| compound | space group | theory | remark | result |
|---|---|---|---|---|
| Bi2Zn3B7N7 | P3 | r2SCAN | - | volume of the conventional unit cell 418.6 Å³; number of atoms in the cell 19; volume per atom 22.03 Å³ |
| Heusler Co2FeGe | - | r2SCAN | - | volume of the conventional unit cell (Z = 4) 185.4 Å³ |
| KScTe2 | R-3m | r²SCAN+rVV10 | - | volume of the conventional unit cell (hexagonal axes, Z = 3) 383.3 Å³; volume per atom 31.94 Å³ |
| CsLi3Ta2Nb2S12 | C2/m | r2SCAN | - | volume of the conventional unit cell 799.9 Å³; number of formula units Z 2 |
| Zr2NbNi2 | Immm | PBEsol | - | volume of the conventional unit cell 167.9 Å³; number of formula units Z 2 |
| potassium hexaboride (KB6) | Pm-3m | r2SCAN | - | volume of the conventional unit cell (Z = 1) 74.62 Å³; volume per atom 10.66 Å³ |
| CoIrCu4In6 | C2/m | HSE06 | - | volume of the conventional unit cell (Z = 2) 393.5 Å³ |
| Sc3Rh2Pt | P4/mmm | HISS | doubtful: the k-mesh, or the interpolation on it, may be too coarse | volume of the conventional unit cell 101.0 Å³; number of atoms in the cell 6; volume per atom 16.83 Å³ |
| HoNi2GeSi | P4/nmm | PBE | - | volume of the conventional unit cell 152.9 Å³; number of atoms in the cell 10 |
| Pb2GeSSe5 | P3m1 | r²SCAN+rVV10 | - | volume of the conventional unit cell (Z = 1) 214.3 Å³ |
| HfZrNiP | Pm | PBE | - | volume of the conventional unit cell (Z = 2) 132.3 Å³; volume per atom 16.54 Å³ |
| Mg2Pt3O8 | R3m | r2SCAN | - | volume of the conventional unit cell (hexagonal axes, Z = 3) 476.2 Å³ |
| palladium (Pd) | - | MEAM (force field) | - | volume of the conventional unit cell 58.82 Å³; number of atoms in the cell 4 |
| RbNaPtI6 | F-43m | PET-OMat-S (machine-learned potential) | - | volume of the conventional unit cell (Z = 4) 1471 Å³ |
| TaNb2P3 | I41md | r2SCAN | - | volume of the conventional unit cell (24 atoms) 381.5 Å³; volume per atom 15.90 Å³ |
| ScAlO3 | P21/m | PBEsol | - | volume of the conventional unit cell 118.5 Å³; number of atoms in the cell 10; volume per atom 11.85 Å³ |
| HgCdZn2Te4 | I-42m | r²SCAN+rVV10 | - | volume of the conventional unit cell 499.8 Å³; number of formula units Z 2; volume per atom 31.24 Å³ |
| Y2ReAl3 | R-3m | r²SCAN+rVV10 | - | volume of the conventional unit cell (hexagonal axes) 346.3 Å³; number of formula units Z 3 |
| Fe2Co3Ni3 | Pmmm | MEAM (force field) | - | volume of the conventional unit cell (Z = 1) 89.88 Å³ |
| PbCd3Se2S2 | Pmm2 | PBEsol | - | volume of the conventional unit cell 230.3 Å³; number of formula units Z 1 |
| CaAuBi2 | P4/nmm | PET-MAD-S 1.6 (machine-learned potential) | - | volume of the conventional unit cell 216.7 Å³; number of formula units Z 2 |
| TaNbP2 | C2 | PBEsol | - | volume of the conventional unit cell 372.0 Å³; number of atoms in the cell 24 |
| Pd6Si | P4/mmm | PET-OMat-S (machine-learned potential) | - | volume of the conventional unit cell 108.0 Å³; number of formula units Z 1 |
| In3GaNSb3 | Pm | r2SCAN | - | volume of the conventional unit cell (Z = 1) 223.0 Å³; volume per atom 27.87 Å³ |
| C54 titanium disilicide | - | LDA | - | volume of the conventional unit cell (Z = 8) 324.9 Å³ |
| TiW3 | Fm-3m | PBEsol | - | volume of the conventional unit cell (16 atoms) 248.2 Å³ |
| Sr2FeO3 | Immm | PBEsol | doubtful | volume of the conventional unit cell (Z = 2) 168.8 Å³ |
| ZnHgSn2As4 | I-4 | MACE-MPA-0 (machine-learned potential) | - | volume of the conventional unit cell 445.1 Å³; number of formula units Z 2; volume per atom 27.82 Å³ |
| TaZrN2 | P-62m | PBEsol | - | volume of the conventional unit cell 135.4 Å³; number of atoms in the cell 12 |
| σ-nickel diphosphate | - | SevenNet-0 (machine-learned potential) | not the ground state | volume of the conventional unit cell 236.3 Å³; number of formula units Z 2 |
| Ni2AuIn4 | R-3m | PBEsol | - | volume of the conventional unit cell (hexagonal axes, 21 atoms) 406.0 Å³ |
| NiClI | R3m | LDA | - | volume of the conventional unit cell (hexagonal axes, 9 atoms) 197.3 Å³ |